Computed values

Q: What does r2SCAN meta-GGA give for Pd₄Ba₂Si₃ in No. 64?
A: The permittivity at 633 nm (ε1) is -1.0 and the permittivity at 633 nm (ε2) is 18.

Task: estimate the r2SCAN+rVV10 result for Bi₂SnHg in No. 166.
Answer: permittivity at 633 nm (ε1) -34 and permittivity at 633 nm (ε2) 15

Q: What does r2SCAN meta-GGA give for RhMnAs in No. 189?
A: The permittivity at 633 nm (ε1) is 8.6 and the permittivity at 633 nm (ε2) is 16.

Task: estimate the r2SCAN meta-GGA result for NiFe₅ in No. 123.
Answer: permittivity at 633 nm (ε1) -3.0 and permittivity at 633 nm (ε2) 22

Q: What does r2SCAN meta-GGA give for Zn₆Zr₅Hf in No. 65?
A: The permittivity at 633 nm (ε1) is 8.5 and the permittivity at 633 nm (ε2) is 29.

Task: estimate the r2SCAN meta-GGA result for PdCo₃ in No. 139.
Answer: permittivity at 633 nm (ε1) -11 and permittivity at 633 nm (ε2) 24

Task: estimate the r2SCAN meta-GGA result for ordered CuSe₁.₅S₀.₅ in No. 6.
Answer: permittivity at 633 nm (ε1) 2.9 and permittivity at 633 nm (ε2) 4.0

Q: What does r2SCAN meta-GGA give for PdIrMg₂ in No. 123?
A: The permittivity at 633 nm (ε1) is -5.7 and the permittivity at 633 nm (ε2) is 22.

Task: estimate the r2SCAN meta-GGA result for AlAuPdSc in No. 216.
Answer: permittivity at 633 nm (ε1) -7.8 and permittivity at 633 nm (ε2) 6.1

Task: estimate the r2SCAN meta-GGA result for Al₆MoZr in No. 123.
Answer: permittivity at 633 nm (ε1) 8.4 and permittivity at 633 nm (ε2) 24

Task: estimate the r2SCAN meta-GGA result for LaAuZn2Ge in I4mm.
Answer: permittivity at 633 nm (ε1) 0.56 and permittivity at 633 nm (ε2) 24

Task: estimate the r2SCAN meta-GGA result for Al₃PdHf₃Ge₂ in No. 189.
Answer: permittivity at 633 nm (ε1) 6.1 and permittivity at 633 nm (ε2) 23

Q: What does r2SCAN meta-GGA give for InAuPtBa in No. 160?
A: The permittivity at 633 nm (ε1) is -6.8 and the permittivity at 633 nm (ε2) is 8.4.

Q: What does r2SCAN meta-GGA give for Ca3Mg2Zn7 in R-3m?
A: The permittivity at 633 nm (ε1) is -15 and the permittivity at 633 nm (ε2) is 13.

Q: What does r2SCAN meta-GGA give for SnRh₆Sc₅ in No. 65?
A: The permittivity at 633 nm (ε1) is -2.1 and the permittivity at 633 nm (ε2) is 13.

Task: estimate the r2SCAN meta-GGA result for Zr3RhAl3Ge2 in P-62m.
Answer: permittivity at 633 nm (ε1) 3.5 and permittivity at 633 nm (ε2) 23

Task: estimate the r2SCAN+rVV10 result for Ac4Ir2Se in R-3m.
Answer: permittivity at 633 nm (ε1) -2.0 and permittivity at 633 nm (ε2) 11

Q: What does r2SCAN meta-GGA give for ZnAuYLa in No. 99?
A: The permittivity at 633 nm (ε1) is -4.6 and the permittivity at 633 nm (ε2) is 15.

Task: estimate the r2SCAN meta-GGA result for ScHfCu2Sn2 in P3m1.
Answer: permittivity at 633 nm (ε1) 5.2 and permittivity at 633 nm (ε2) 24

Q: What does r2SCAN meta-GGA give for In₅Cu₂Ca in No. 71?
A: The permittivity at 633 nm (ε1) is -21 and the permittivity at 633 nm (ε2) is 32.

Task: estimate the r2SCAN meta-GGA result for Pd₅MgTe in No. 123.
Answer: permittivity at 633 nm (ε1) -11 and permittivity at 633 nm (ε2) 20

Q: What does r2SCAN meta-GGA give for Ag₅Pt in No. 65?
A: The permittivity at 633 nm (ε1) is -9.4 and the permittivity at 633 nm (ε2) is 9.4.

Q: What does r2SCAN+rVV10 give for ScY₂LaTe₄ in No. 10?
A: The permittivity at 633 nm (ε1) is -1.2 and the permittivity at 633 nm (ε2) is 3.4.

Q: What does r2SCAN+rVV10 give for HgCsTe₂ in No. 66?
A: The permittivity at 633 nm (ε1) is 7.0 and the permittivity at 633 nm (ε2) is 3.5.